tetragonal Ru2MoNb in P4/mmm was studied in MS2, where its cell volume (4 atoms) equals 60.42 Å³.
Within r2SCAN+U, orthorhombic TiGdO3 is found to have a cell volume of 237.2 Å³ and a number of formula units Z of 4.
Within PBEsol, cubic TaGe in F-43m is found to have a unit-cell volume (Z = 4) of 193.0 Å³.
orthorhombic VCu3S2Te2 in Cmm2 was studied in PBEsol, where its unit-cell volume equals 344.1 Å³ and its number of atoms in the cell equals 16.
Within r2SCAN+rVV10, RbLi2Bi in Fm-3m is found to have a cell volume V (16 atoms) of 421.8 Å³ and a volume per atom of 26.36 Å³.
Within HSE06, Ra4Sr3O2(O2)5 in C2/c is found to have a conventional cell volume (Z = 4) of 1325 Å³.
trigonal AgRbSiF6 in P312 was studied in rMS-RPBEl, where its unit-cell volume equals 175.4 Å³ and its number of formula units Z equals 1.
orthorhombic PtPdNi4 in Amm2 was studied in r2SCAN, where its cell volume V (12 atoms) equals 146.6 Å³.
Within SevenNet-0 (machine-learned potential), Ru2CoAl3 in Cmmm is found to have a unit-cell volume (Z = 2) of 157.0 Å³ and a volume per atom of 13.08 Å³.
Within rev-vdW-DF2, trigonal Ga2S3 in P-31m is found to have a unit cell volume of 421.0 Å³, a number of formula units Z of 4 and a volume per atom of 21.05 Å³.
TiCu3P2 in P-3m1 was studied in r2SCAN+rVV10, where its cell volume V (78 atoms) equals 1067 Å³.
rock-salt VN in Fm-3m was studied in PBEsol, where its unit-cell volume (8 atoms) equals 67.72 Å³.
Within PET-OMat-S (machine-learned potential), hexagonal Ni2CuAgO4 in P-6m2 is found to have a cell volume V of 92.06 Å³, a number of atoms in the cell of 8 and a volume per atom of 11.51 Å³.
Within r2SCAN, orthorhombic CoIr2Fe in Pmmn (remark: doubtful) is found to have a unit cell volume (Z = 2) of 103.0 Å³ and a volume per atom of 12.88 Å³.
lonsdaleite-type Sn was studied in MACE-MPA-0 (machine-learned potential), where its cell volume V equals 142.3 Å³ and its number of atoms in the cell equals 4.
tetragonal RuW7 in P-4m2 was studied in rVV10, where its unit cell volume (8 atoms) equals 132.2 Å³.
Within PBEsol, trigonal Mg5SrSb4 in P-3m1 is found to have a conventional cell volume (10 atoms) of 277.5 Å³.
cubic CaBa2SeO6 in Fm-3m was studied in r2SCAN, where its cell volume equals 553.9 Å³ and its number of formula units Z equals 4.
Within r2SCAN+rVV10, rhombohedral BiLiGe3Te5 in R3m is found to have a unit-cell volume (hexagonal axes) of 835.2 Å³, a number of atoms in the cell of 30 and a volume per atom of 27.84 Å³.
Within PBE, monoclinic Zn2HgO3 in C2 is found to have a unit cell volume of 340.6 Å³ and a number of atoms in the cell of 24.
Within LDA, alpha-V2O5 in Pmmn (remark: doubtful: it relaxed to a cell whose proportions differ from the given one's by over 8%) is found to have a unit-cell volume of 163.0 Å³ and a number of atoms in the cell of 14.
tetragonal AgRbC2 in P4/mmm was studied in PBE0, where its conventional cell volume equals 110.0 Å³, its number of atoms in the cell equals 4 and its volume per atom equals 27.50 Å³.
triclinic Mg2LaAsS5 in P-1 was studied in r2SCAN+rVV10, where its cell volume V equals 750.2 Å³ and its number of formula units Z equals 4.
Within HSE06, Pd3Zn in R-3m is found to have a cell volume (hexagonal axes) of 175.9 Å³, a number of atoms in the cell of 12 and a volume per atom of 14.66 Å³.
orthorhombic AlB3As4 in Imm2 was studied in GFN1-xTB (tight binding) (remark: doubtful: it relaxed to a cell whose proportions differ from the given one's by over 8%), where its volume of the conventional unit cell equals 266.9 Å³ and its number of formula units Z equals 2.
Within PET-MAD-S 1.6 (machine-learned potential), orthorhombic Be4PbSSe4 in Imm2 is found to have a unit cell volume (20 atoms) of 397.2 Å³.
trigonal Hg2PbTe3 in P-3m1 was studied in r2SCAN+rVV10, where its unit cell volume equals 177.4 Å³ and its number of formula units Z equals 1.
Within PBE, trigonal W2MoO9 in P-3m1 is found to have a cell volume V of 169.0 Å³ and a number of atoms in the cell of 12.
hexagonal Ti3PbN2 in P63/mmc was studied in r2SCAN, where its unit cell volume (Z = 2) equals 158.0 Å³.
tetragonal Al4CuRu in P4/mmm was studied in PET-OMat-S (machine-learned potential), where its conventional cell volume (6 atoms) equals 99.82 Å³ and its volume per atom equals 16.64 Å³.
Within PET-OMAD-S (machine-learned potential), tetragonal TiHfAs in I4/mmm is found to have a unit-cell volume (12 atoms) of 202.2 Å³.
Within r2SCAN+rVV10, cubic AlY3C in Pm-3m is found to have a unit cell volume of 115.9 Å³ and a number of formula units Z of 1.